Calculated properties

orthorhombic Al4TeS5 in Imm2 was studied in HSEsol, where its volume of the conventional unit cell equals 484.0 Å³, its number of formula units Z equals 2 and its volume per atom equals 24.20 Å³. monoclinic Zn2ZrO4 in Pc was studied in r²SCAN, where its volume of the conventional unit cell (56 atoms) equals 651.3 Å³. tetragonal LaLuNb2O8 in I-4 was studied in PBE, where its volume of the conventional unit cell (Z = 2) equals 318.9 Å³ and its volume per atom equals 13.29 Å³. Within PBEsol, orthorhombic LaPtSi2 in Cmcm is found to have a volume of the conventional unit cell (Z = 4) of 305.5 Å³. Within r2SCAN+rVV10, BaBe2O3 in R3 is found to have a volume of the conventional unit cell (hexagonal axes) of 658.8 Å³, a number of formula units Z of 9 and a volume per atom of 12.20 Å³. Within r²SCAN, tetragonal Sc3RhZn2 in P4/mmm is found to have a volume of the conventional unit cell of 106.9 Å³ and a number of atoms in the cell of 6. Within r²SCAN, tetragonal ScTi2Al2 in P4/mbm is found to have a volume of the conventional unit cell of 182.9 Å³ and a number of formula units Z of 2. Within HSE06, tetragonal CaMgSbH in P4/nmm is found to have a volume of the conventional unit cell (8 atoms) of 168.3 Å³. cubic NbIrSi in F-43m was studied in LDA, where its volume of the conventional unit cell equals 201.2 Å³, its number of formula units Z equals 4 and its volume per atom equals 16.77 Å³. monoclinic MgGeP2O8 in C2/m was studied in LDA, where its volume of the conventional unit cell (24 atoms) equals 242.5 Å³. tetragonal Pb5SSe4 in I4/mmm was studied in PBE, where its volume of the conventional unit cell (20 atoms) equals 596.6 Å³ and its volume per atom equals 29.83 Å³. cubic Ag3TaTe4 in P-43m was studied in SCAN, where its volume of the conventional unit cell (8 atoms) equals 255.9 Å³. Within HSE06, tetragonal CsKH2I4 in I422 is found to have a volume of the conventional unit cell of 649.6 Å³, a number of formula units Z of 2 and a volume per atom of 40.60 Å³. Within HSE12s, orthorhombic ScGe2 in Cmcm is found to have a volume of the conventional unit cell of 219.7 Å³, a number of atoms in the cell of 12 and a volume per atom of 18.31 Å³. Within r²SCAN, tetragonal URh6In in P4/mmm is found to have a volume of the conventional unit cell of 123.8 Å³, a number of atoms in the cell of 8 and a volume per atom of 15.47 Å³. B2 MgAg was studied in PBEsol, where its volume of the conventional unit cell equals 35.36 Å³ and its number of formula units Z equals 1. monoclinic Ag2ZnGeS3Te in Cm was studied in r²SCAN, where its volume of the conventional unit cell (16 atoms) equals 373.8 Å³. triclinic Li3Sc2VO6 in P-1 was studied in r2SCAN+U, where its volume of the conventional unit cell (12 atoms) equals 117.2 Å³. rhombohedral Mg2Hg3SSe4 in R3m was studied in MACE-MPA-0 (machine-learned potential), where its volume of the conventional unit cell (hexagonal axes) equals 859.7 Å³, its number of formula units Z equals 3 and its volume per atom equals 28.66 Å³. hexagonal Lu2ZnO4 in P63/mmc was studied in r²SCAN, where its volume of the conventional unit cell equals 186.2 Å³ and its number of formula units Z equals 2. CaBeCl4 in I41/a was studied in PBE0, where its volume of the conventional unit cell equals 517.9 Å³ and its number of formula units Z equals 4. tetragonal KLiTe in P4/nmm was studied in HSE06, where its volume of the conventional unit cell (6 atoms) equals 179.9 Å³ and its volume per atom equals 29.99 Å³. Within MACE-MPA-0 (machine-learned potential), monoclinic Ba2CuAg3O4 in C2/m is found to have a volume of the conventional unit cell of 380.8 Å³ and a number of atoms in the cell of 20. tetragonal LiReGa2 in I4/mmm was studied in r²SCAN, where its volume of the conventional unit cell (8 atoms) equals 107.9 Å³.